GaSSeTl (Fmmm) / PBE / unit cell volume (32 atoms) 849.5 Å³ / volume per atom 26.55 Å³
Rb2InBiI6 (R3) / PBEsol / unit cell volume (hexagonal axes) 1394 Å³ / number of atoms in the cell 30 / volume per atom 46.48 Å³
NbO (Pm-3m) / r2SCAN / unit cell volume 75.01 Å³ / number of atoms in the cell 6
Zr3Ti3MgSe2 (P-62m) / r2SCAN+rVV10 / unit cell volume (Z = 1) 164.4 Å³
Bi2InTl (P4/mmm) / PBE / unit cell volume 125.0 Å³ / number of atoms in the cell 4
NbNO (I41md) / r2SCAN / unit cell volume (Z = 4) 157.9 Å³ / volume per atom 13.16 Å³
CaSb (P6_3/mmc) / r2SCAN / unit cell volume (4 atoms) 130.2 Å³ / volume per atom 32.55 Å³
C2FeK2O6 (Fdd2) / PBE+U / unit cell volume (88 atoms) 1410 Å³